Computed values

LaRhN (P4₂/mmc) / DFT-r2SCAN / mean net atomic charge of La from Bader analysis 1.71 e / mean net atomic charge of Rh from Bader analysis -0.31 e / mean net atomic charge of N from Bader analysis -1.40 e
Ba₆In₅N (R3̄c), neutral In monovacancy, Wyckoff 12c, x = 0, y = 0, z = 0.19, indium-rich / DFT-r2SCAN / formation energy before relaxation 1.56 eV
PdPt (Pmmn) / DFT-r2SCAN / avg. Im ε_inter for λ from 800 to 2500 nm 55
ZrPd₁₅In₄(115) slab (P4/mmm) / DFT-r2SCAN / surface energy γ 1.37 J/m²
BeCdSSe (Pmm2) / PBEsol on HSE06 bands with spin–orbit coupling / 300 K electron mobility averaged over x, y and z 351.6 cm²/Vs / hole mobility μ_h at room temperature (averaged over directions) 62.00 cm²/Vs
Rb₂TbBiSe₄ (P2/m) / r2SCAN+rVV10 / volume 31.0 Å^3/atom
Ba₃Cu₂In₂O₅Se₂ (I4/mmm) / DFT-r2SCAN / shear modulus μ 36 GPa / Young's modulus E 95 GPa
CsRbHgF₆ (P3m1), neutral F monovacancy (3-fold site), calculated in a cell of 27 atoms / DFT-r2SCAN (remark: doubtful: the cells may differ in a second way, such as a distortion that only some of them made, so their differences needn't come from the stated change) / mean density of states in a window of roughly ±0.4 eV centred on E_F 0.540 states/eV per atom
Ba4Sb6O19 (I23), Si on Sb's site / r2SCAN with HSE06 band edges (remark: further charges may be stable) / (0/−) thermodynamic transition level above the valence band edge 1.37 eV / (0/−) thermodynamic transition level below the conduction band edge 1.40 eV
MnH₂P₃O₁₀·2H₂O (P2/c) / DFT-HSE06 / magnitude of the largest Mn magnetic moment within atomic spheres 3.34 Bohr magnetons
Ge2Sb2Se5 (P-3m1) / r2SCAN+rVV10 / unsigned quadrupole coupling constant (QCC) of Sb 20.4 MHz / highest zero-field quadrupole resonance frequency of the Sb nuclei 6.13 MHz
C2H4BrN3 (P21/c) / r2SCAN+rVV10 / mean net atomic charge of C from Bader analysis 1.13 e / mean net atomic charge of H from Bader analysis 0.37 e / mean net atomic charge of N from Bader analysis -0.99 e / mean net atomic charge of Br from Bader analysis -0.75 e
Sr₄Al₆CrO₁₆ (I4̄m2), electron transport / r2SCAN with spin–orbit coupling (remark: The electrons are so heavy that they may hop rather than move in bands, which the calculation assumes) / (S²σ/τ)_max at room temperature 2.9 ×10¹⁰ W/(m K² s) / (S²σ/τ)_max at T = 600 K 2.1 ×10¹⁰ W/(m K² s) / (S²σ/τ)_max at T = 900 K 1.5 ×10¹⁰ W/(m K² s)
ZrAuGa (F-43m) / rSCAN / volume 20.5 Å^3/atom
Nb₄C₂SbAs (P6̄m2) / DFT-r2SCAN / free-carrier plasma frequency 4.53 eV / Fermi-surface rms average of v_F 4.97 ×10⁵ m/s / product of resistivity and mean free path 13.5 ×10⁻¹⁶ Ω m² / lowest plasma frequency ω_p 4.45 eV / ω_p,max 4.70 eV / ρλ product along the best axis 13.1 ×10⁻¹⁶ Ω m²
PrCd₃P₃ (P6₃/mmc), temp. 300 K / DFT-r2SCAN / cubic force at classical thermal amplitudes (% of harmonic) 22 / % of heat-carrying phonon scattering from 4ph processes 16 / percentage of κ_lat carried by phonon coherences 6